Computed values

PbLi6I8 [Fm-3m] was studied in r²SCAN+rVV10, where its theoretical minimum vertical band gap in the presence of SOC equals 3.13 eV.

Within r²SCAN, Sc3PdZn8 [R3m] is found to have an interband imaginary permittivity ε″ at 0.5 eV of 70, an interband imaginary permittivity ε″ at 0.75 eV of 60, an interband imaginary permittivity ε″ at 1 eV of 48, an interband imaginary permittivity ε″ at 1.25 eV of 32, an interband imaginary permittivity ε″ at 1.5 eV of 25 and an interband imaginary permittivity ε″ at 2 eV of 18.

ZnPb3STe2Se [Pm] was studied in HSE, where its ΔH_mix relative to Pb3ZnSTe3 (Amm2) and Pb3ZnSSe3 (Amm2) equals 11.20 meV per atom.

RhNi2MnN [P4/mmm] was studied in r²SCAN, where its density of states at the Fermi level equals 0.69 per eV per atom.

Within r²SCAN, RhCo3Ti4 [R-3m] is found to have a cell volume per atom of 13.8 A^3/atom.

Within r²SCAN, Sc4N2Se3 [C2/m] (for T = 600 K) is found to have a wavenumber below which modes carry 50% of the heat in a polycrystal with 100 nm grains of 110 cm-1 and a wavenumber below which modes carry 90% of the heat in a polycrystal with 100 nm grains of 378 cm-1.

Within r²SCAN, RhZrHf4 [P4/mmm] is found to have a cell volume per atom of 20.7 A^3/atom.

The point defect V_S in Tl2SiS3 [P-1] (on the 2i (0.13, 0.51, 0.23) site) was studied in r²SCAN+rVV10 with HSE06 band edges (remark: further charges may be stable), where its ZPL energy for electron capture by the +1 charge state equals 1.79 eV, its reorganisation energy λ for electron capture by a centre of charge +1 equals 0.89 eV, its mean phonon energy ħω for electron capture at q = +1 equals 32 meV, its classical NMP barrier (e⁻ capture, initial charge state +1) equals 0.23 eV, its emission peak energy for radiative electron capture in charge state +1 equals 0.90 eV and its PL FWHM (300 K, electron capture, initial charge +1) equals 0.54 eV.

Electron carriers in BeZn3Te4 [I-42m] was studied in r²SCAN + SOC, where its 300 K Seebeck coefficient when doped to 1e+18 carriers per cubic centimeter equals -436 μV K⁻¹, its 300 K Seebeck coefficient when doped to 1e+19 carriers per cubic centimeter equals -255 μV K⁻¹, its 300 K Seebeck coefficient when doped to 1e+20 carriers per cubic centimeter equals -132 μV K⁻¹ and its 300 K Seebeck coefficient when doped to 1e+21 carriers per cubic centimeter equals -56 μV K⁻¹.

a film of yttrium orthoaluminate (001) on niobium pentoxide (100) was studied in r²SCAN+rVV10 with HSE06 band edges, where its valence band step from Nb2O5 to YAlO3 equals 0.00 eV and its conduction band step from Nb2O5 to YAlO3 equals 3.25 eV.

Ni on Nb's site in KNb3O8 [Cmcm] (site 8f at 0 0.37 0.06) was studied in r²SCAN with HSE06 band edges (remark: further charges may be stable), where its ZPL energy for electron capture by the +1 charge state equals 2.38 eV, its reorganisation energy λ for electron capture by a centre of charge +1 equals 1.25 eV, its mean phonon energy ħω for electron capture at q = +1 equals 70 meV and its PL FWHM (300 K, electron capture, initial charge +1) equals 0.74 eV.

Pd4Ca [I4/m] was studied in r²SCAN, where its unscreened Drude plasma energy equals 2.97 eV, its minimum unscreened ħω_p over polarizations equals 2.89 eV, its energy of the lowest plasmon mode equals 9.04 eV, its localised surface plasmon Q factor (−ε1/ε2) for 633 nm light equals 0.11, its absorptance averaged over the solar spectrum in the opaque limit equals 42 % and its visible transmittance T_vis at a film thickness of 10 nm equals 24 %.

Within r²SCAN, Ga3Y10As3 [P-62m] is found to have a magnetic polarization J of 0.038 T and a spin polarisation P(EF) of -10 %.

C8H8N18O8 [P-1] was studied in r²SCAN+rVV10, where its electron m* at 15° relative to [10−1] equals 29 m0.

The point defect Rh_Au (q = 0) in AuRhNb6 [Pm-3] (32 atoms per supercell, pure elements as reference) was studied in GGA-PBEsol, where its energy of formation equals -0.50 eV.

C10H7O5W [P-1] was studied in HSE, where its theoretical VBM–CBM gap equals 2.82 eV.